Calculated properties

| Compound | Symmetry | Case | Theory | Result |
|---|---|---|---|---|
| Sc2PSe | Pmmn | - | PBEsol | density of states N(E) averaged over approximately EF ± 0.4 eV 0.365 states/eV per atom |
| ZnIr2YLa | #59 | at 4.5 GPa | PBEsol | density of states N(E) averaged over approximately EF ± 0.4 eV 0.573 states/eV per atom |
| PbRh2Cr | #139 | - | MS0 | density of states N(E) averaged over approximately EF ± 0.4 eV 0.387 states/eV per atom; highest spin magnetic moment among all atomic sites 3.051 μ_B |
| Ti8P2Sb5As | #42 | - | PBEsol | density of states N(E) averaged over approximately EF ± 0.4 eV 0.754 states/eV per atom |
| InTi4As3 | #194 | - | HSE06 | density of states N(E) averaged over approximately EF ± 0.4 eV 0.459 states/eV per atom |
| Ir2Ta | #10 | - | LDA (VWN) | density of states N(E) averaged over approximately EF ± 0.4 eV 0.513 states/eV per atom |
| In3NiPt2La3 | #157 | neutral vacancy on the Pt sublattice (V_Pt), 27-atom cell | SG4 | density of states N(E) averaged over approximately EF ± 0.4 eV 0.722 states/eV per atom |
| CoTiSi | #62 | at 2 GPa | LDA | density of states N(E) averaged over approximately EF ± 0.4 eV 0.759 states/eV per atom |
| In5Au6 | #12 | -4.5% uniaxial strain along [100], other dimensions held | PBEsol | density of states N(E) averaged over approximately EF ± 0.4 eV 0.318 states/eV per atom; strain energy Es 23.69 meV/atom; σ (uniaxial, tension positive) -8.978 GPa |
| MgTaOs2 | P4/mmm | - | vdW-DF-cx | density of states N(E) averaged over approximately EF ± 0.4 eV 0.633 states/eV per atom |
| ZrTiSi | P4/nmm | - | r²SCAN | density of states N(E) averaged over approximately EF ± 0.4 eV 0.776 states/eV per atom |
| Mg2Ir5B2Ge | P4/mbm | - | HISS | density of states N(E) averaged over approximately EF ± 0.4 eV 0.101 states/eV per atom |
| Ir3Ca5S6O6 | #189 | - | PBEsol | density of states N(E) averaged over approximately EF ± 0.4 eV 0.574 states/eV per atom; near-EF spin polarization -10.24 %; maximum phonon frequency at Γ (simulation cell) 524.2 1/cm; highest spin magnetic moment among all atomic sites 0.446 μ_B; E_mix (ref. Ca5Ir3O12 and Ca5Ir3S12, both P-62m) 289.1 meV/atom |
| CuNiSrSi | #187 | neutral O interstitial (O_i), 32-atom cell | PBEsol | density of states N(E) averaged over approximately EF ± 0.4 eV 0.452 states/eV per atom |
| Zn4AuNi3Sr2 | #38 | - | PBEsol | density of states N(E) averaged over approximately EF ± 0.4 eV 0.523 states/eV per atom; G_VRH 26.49 GPa; VRH Young's modulus 71.77 GPa; maximum phonon frequency at Γ (simulation cell) 235.2 1/cm; VRH Poisson's ratio 0.354; longitudinal wave speed cL in a polycrystal 3.959 km s⁻¹ |
| omega-Mo | - | - | r2SCAN+rVV10 | density of states N(E) averaged over approximately EF ± 0.4 eV 1.122 states/eV per atom |
| Cu4Ge2Se3S3 | Pmm2 | Pmm2 order with 56% unlike pairs | LDA | density of states N(E) averaged over approximately EF ± 0.4 eV 0.179 states/eV per atom |
| Ni3CuCo6Ru6 | #42 | - | PBEsol | density of states N(E) averaged over approximately EF ± 0.4 eV 1.288 states/eV per atom; near-EF spin polarization -12.30 %; highest spin magnetic moment among all atomic sites 1.432 μ_B |
| Al9Cu2Ni2Pt2 | #164 | Ga atom occupying an Al lattice site (Ga_Al) (next to 6 Ni), 1 in 27 | GAM | density of states N(E) averaged over approximately EF ± 0.4 eV 0.238 states/eV per atom |
| Pd2SrGeP | #107 | neutral vacancy on the P sublattice (V_P), 25-atom cell | r²SCAN | density of states N(E) averaged over approximately EF ± 0.4 eV 0.426 states/eV per atom |
| In3AlMo2Sc | #8 | - | PBEsol | density of states N(E) averaged over approximately EF ± 0.4 eV 0.565 states/eV per atom; G_VRH 62.45 GPa; VRH Young's modulus 160.4 GPa; maximum phonon frequency at Γ (simulation cell) 324.1 1/cm; energy difference ΔE with respect to the Fmm2 ordered configuration 1.753 meV/atom; VRH Poisson's ratio 0.284 |
| TiMnAgS4 | #74 | neutral Ti-on-Mn antisite defect (Ti_Mn), 28-atom cell | MGGAC | density of states N(E) averaged over approximately EF ± 0.4 eV 0.351 states/eV per atom; near-EF spin polarization 8.93 %; net spin magnetization integrated over the cell 4.673 μ_B; highest spin magnetic moment among all atomic sites 3.967 μ_B |
| Sn3InLu2O6 | #12 | -3% biaxial strain in the (010) plane | HSE06 | density of states N(E) averaged over approximately EF ± 0.4 eV 0.109 states/eV per atom; mean in-plane stress σ∥ (positive = tensile) -7.255 GPa |
| RuTaN | #129 | - | mBEEF | density of states N(E) averaged over approximately EF ± 0.4 eV 0.504 states/eV per atom |
| K3RbN4F2 | #8 | - | AM05 | density of states N(E) averaged over approximately EF ± 0.4 eV 0.399 states/eV per atom |
| BiSnAg | #166 | neutral Ag self-interstitial (Ag_i), 24-atom cell | HISS | density of states N(E) averaged over approximately EF ± 0.4 eV 0.228 states/eV per atom |
| Ta2IrAl3 | P63/mmc | - | LDA | density of states N(E) averaged over approximately EF ± 0.4 eV 0.521 states/eV per atom |
| ZrTi2O | Cmmm | - | rMS-RPBEl | density of states N(E) averaged over approximately EF ± 0.4 eV 0.591 states/eV per atom |
| Cu4Zr6LuY | #107 | - | r2SCAN-L | density of states N(E) averaged over approximately EF ± 0.4 eV 0.908 states/eV per atom |
| C14H4Te12 | #2 | at 4.5 GPa | LDA | density of states N(E) averaged over approximately EF ± 0.4 eV 0.129 states/eV per atom |
| AlSc6Mg5 | #65 | neutral H interstitial (H_i), 36-atom cell | r2SCAN+rVV10 | density of states N(E) averaged over approximately EF ± 0.4 eV 0.837 states/eV per atom |
| Ga12ZrSc3 | #123 | neutral vacancy on the Sc sublattice (V_Sc) (site 1 of 2), 32-atom cell | PBEsol | density of states N(E) averaged over approximately EF ± 0.4 eV 0.392 states/eV per atom |